Simulation summary

When hexagonal Mn3Ge [P63/mmc] (+0.75% uniaxial strain along [0001]) is calculated with MACE-MPA-0 (machine-learned potential), the energy relative to the unstrained cell is 0.456 meV/atom and the uniaxial stress, positive in tension is 1.638 GPa.
When Mg2Zn2S3Te [Amm2] (-2.4% uniaxial strain along [010]) is calculated with r2SCAN+D3(BJ), the energy relative to the unstrained cell is 2.975 meV/atom and the uniaxial stress, positive in tension is -1.741 GPa.
When triclinic AlIn3N2PAs [P1] (-3% uniaxial strain along [001], other dimensions held) is calculated with r2SCAN+D3(BJ)-ATM, the energy relative to the unstrained cell is 9.638 meV/atom and the uniaxial stress, positive in tension is -5.537 GPa.
When tetragonal CuZn2GaTe4 [I-42m] (+1.6% biaxial strain in the (100) plane) is calculated with Hartree-Fock, the energy relative to the unstrained cell is 3.048 meV/atom and the mean in-plane stress, positive in tension is 0.961 GPa.
We ran HSE06 on rhombohedral LaAlS3 [R-3c] (+3% uniaxial strain along [1-100]) and found that its energy relative to the unstrained cell is 4.176 meV/atom and its uniaxial stress, positive in tension is 2.362 GPa.
We ran PET-MAD-S 1.6+D3(BJ) (machine-learned potential) on orthorhombic InAl5P6 [C222] (-2.25% biaxial strain in the (001) plane, other dimensions held) and found that its energy relative to the unstrained cell is 12.29 meV/atom and its mean in-plane stress, positive in tension is -4.415 GPa.
We ran PET-OMAD-S (machine-learned potential) on trigonal Nb2WSi3C6 [P3m1] (+2% uniaxial strain along [1-100]) and found that its energy relative to the unstrained cell is 3.828 meV/atom and its uniaxial stress, positive in tension is 5.126 GPa.
When Zr2Co2Ag [Immm] (-0.75% biaxial strain in the (001) plane) is calculated with EAM (force field) (remark: doubtful: it relaxed to a cell whose proportions differ from the given one's by over 8%), the energy relative to the unstrained cell is 0.908 meV/atom and the mean in-plane stress, positive in tension is -1.174 GPa.
We ran Stillinger-Weber (force field) on CdHgSe2 [Cm] (-1.5% biaxial strain in the (001) plane) and found that its energy relative to the unstrained cell is 3.567 meV/atom and its mean in-plane stress, positive in tension is -1.386 GPa.
When rhombohedral Fe7Cr6 [R-3m] (+2% biaxial strain in the (0001) plane) is calculated with SevenNet-0 (machine-learned potential), the energy relative to the unstrained cell is 8.867 meV/atom and the mean in-plane stress, positive in tension is 5.979 GPa.
We ran MACE-MPA-0 (machine-learned potential) on L12 Fe3Ge (+2% biaxial strain in the (001) plane) and found that its energy relative to the unstrained cell is 3.270 meV/atom and its mean in-plane stress, positive in tension is 1.775 GPa.
When monoclinic NbP2 [C2/m] (+2.4% uniaxial strain along [010]) is calculated with r2SCAN, the energy relative to the unstrained cell is 6.627 meV/atom and the uniaxial stress, positive in tension is 5.235 GPa.
When t-Se (+1.5% uniaxial strain along [11-20]) is calculated with vdW-DF2, the energy relative to the unstrained cell is 0.173 meV/atom and the uniaxial stress, positive in tension is 0.147 GPa.
We ran SCAN+rVV10 on hexagonal Mg4IrPtAl2 [P-6m2] (+2% biaxial strain in the (0001) plane, other dimensions held) (remark: doubtful) and found that its energy relative to the unstrained cell is 12.41 meV/atom.
We ran SevenNet-l3i5 (machine-learned potential) on GdCu2 [Imma] (+3% biaxial strain in the (001) plane, other dimensions held) and found that its energy relative to the unstrained cell is 14.73 meV/atom and its mean in-plane stress, positive in tension is 4.017 GPa.
We ran SevenNet-l3i5 (machine-learned potential) on tetragonal Cu2ZnSnS4 [I-4] (+3% uniaxial strain along [001], other dimensions held) and found that its energy relative to the unstrained cell is 4.757 meV/atom and its uniaxial stress, positive in tension is 2.457 GPa.